Ni3Pd (space group #11)
functional: DFT (PBEsol)
volume of the unit cell: 92.23 Å³
number of formula units Z: 2

ZrZnAl2 (space group P4/mmm)
functional: PET-MAD-S 1.6 (machine-learned potential)
volume of the unit cell (Z = 1): 66.61 Å³

InAgOSe (space group #25)
functional: PBE+D3(BJ)
volume of the unit cell: 99.20 Å³
number of formula units Z: 1

Ru4Nb4CN3 (space group #107)
functional: r2SCAN meta-GGA
volume of the unit cell: 289.0 Å³
number of formula units Z: 2

TaCa2RbO5 (space group #71)
functional: SevenNet-l3i5 (machine-learned potential)
volume of the unit cell: 271.2 Å³
number of formula units Z: 2
volume per atom: 15.06 Å³

Zn3MgO4 (space group #26)
functional: r2SCAN meta-GGA
volume of the unit cell (16 atoms): 189.7 Å³
volume per atom: 11.85 Å³

Cu2BeSiSe4 (space group #38)
functional: r2SCAN meta-GGA
volume of the unit cell: 316.7 Å³
number of formula units Z: 2
volume per atom: 19.79 Å³

UCs2Br5F (space group #8)
functional: r2SCAN+U
volume of the unit cell: 691.9 Å³
number of atoms in the cell: 18

La2Au4GaSb (space group R-3m)
functional: DFT (PBEsol)
volume of the unit cell (hexagonal axes): 531.4 Å³
number of formula units Z: 3

Au2Eu (space group #191)
functional: DFT (PBE)
volume of the unit cell: 73.35 Å³
number of formula units Z: 1

Pt2RhRu5 (space group #156)
functional: r2SCAN meta-GGA
volume of the unit cell: 112.1 Å³
number of atoms in the cell: 8

chalcopyrite ZnSiP2
functional: WC
volume of the unit cell (Z = 4): 300.1 Å³

Lu2Po2Te (space group #166)
functional: HSE06+D3
volume of the unit cell (hexagonal axes, 15 atoms): 484.2 Å³

Ba2SeCl2 (space group P-3m1)
functional: r2SCAN+rVV10
volume of the unit cell: 168.4 Å³
number of formula units Z: 1

HfBaSe3 (space group #62)
functional: r2SCAN+D3
volume of the unit cell: 541.0 Å³
number of atoms in the cell: 20

Mn2PdNiLa2Ge4 (space group #21)
functional: r2SCAN meta-GGA
volume of the unit cell (Z = 2): 379.3 Å³

In4NiCa (space group #63)
functional: r2SCAN+rVV10
volume of the unit cell: 527.8 Å³
number of atoms in the cell: 24

Lu2Pr2SrO7 (space group #4)
functional: r2SCAN meta-GGA
volume of the unit cell: 368.6 Å³
number of formula units Z: 2

AlMn2NaO4 (space group #121)
functional: r2SCAN meta-GGA
volume of the unit cell: 199.7 Å³
number of atoms in the cell: 16

PbSeO4 (space group #88)
functional: r2SCAN meta-GGA
volume of the unit cell (24 atoms): 344.6 Å³

HfTiC2 (space group Pmmn)
functional: DFT (PBEsol)
volume of the unit cell: 89.38 Å³
number of formula units Z: 2

In3Cu3O8 (space group #12)
functional: r2SCAN meta-GGA
volume of the unit cell: 335.4 Å³
number of formula units Z: 2
volume per atom: 11.98 Å³

GaAs3O6 (space group #190)
functional: HSE06 hybrid DFT
volume of the unit cell (Z = 2): 412.0 Å³
volume per atom: 20.60 Å³

BeCd2Mg3Se6 (space group #156)
functional: SG4
volume of the unit cell: 302.8 Å³
number of formula units Z: 1

W3TaS8 (space group #8)
functional: DFT-LDA
volume of the unit cell: 406.0 Å³
number of atoms in the cell: 24

V2AlMg2O6 (space group #12)
functional: r2SCAN+rVV10
volume of the unit cell: 211.9 Å³
number of atoms in the cell: 22

Cd5STeSe3 (space group Cm)
functional: DFT (PBEsol)
volume of the unit cell (20 atoms): 456.7 Å³

Ba2GaBiAs (space group P21/m)
functional: r2SCAN+rVV10
volume of the unit cell (Z = 2): 356.2 Å³

NiAuTe2 (space group #166)
functional: r2SCAN+rVV10
volume of the unit cell (hexagonal axes): 250.6 Å³
number of formula units Z: 3

Cs2Cu2ZrTe4 (space group C2)
functional: PET-OMAD-S (machine-learned potential)
volume of the unit cell: 1178 Å³
number of atoms in the cell: 36

AlGaSb2 (space group #115)
functional: rSCAN
volume of the unit cell (4 atoms): 116.4 Å³

WV2CsO8 (space group #164)
functional: r2SCAN+U
volume of the unit cell (12 atoms): 220.4 Å³
volume per atom: 18.37 Å³